DFT results

Task: estimate the r2SCAN result for Zr4AlC3 (P63/mmc).
Answer: 400–700 nm absorption cross section per volume of a sphere in water in the small-particle limit 14 μm²/μm³ and 700–1350 nm absorption cross section per volume of a sphere in water in the small-particle limit 5.9 μm²/μm³

Q: What does HSE06 + spin-orbit coupling give for electrons as charge carriers in monoclinic RbNaLi6Si2O8 (C2/m)?
A: The S (900 K, doping 1e+18 cm⁻³) is -555 μV K⁻¹, the S (900 K, doping 1e+19 cm⁻³) is -358 μV K⁻¹ and the S (900 K, doping 1e+20 cm⁻³) is -173 μV K⁻¹.

Q: What does HSE06 + spin-orbit coupling give for electrons in vacancy-ordered double perovskite Cs2TeCl6 (Fm-3m)?
A: The peak relaxation-time-normalized power factor at 300 K is 14 ×10¹⁰ W/(m K² s), the peak relaxation-time-normalized power factor at 600 K is 25 ×10¹⁰ W/(m K² s) and the peak relaxation-time-normalized power factor at 900 K is 26 ×10¹⁰ W/(m K² s).

Task: estimate the r²SCAN+U result for GeVO4 (Cmmm).
Answer: vibrational contribution to the free energy at 50 K 80 meV/atom, vibrational contribution to the free energy at 100 K 79 meV/atom, vibrational contribution to the free energy at 200 K 74 meV/atom, vibrational contribution to the free energy at 298 K 63 meV/atom, vibrational contribution to the free energy at 600 K -5 meV/atom and vibrational contribution to the free energy at 1000 K -149 meV/atom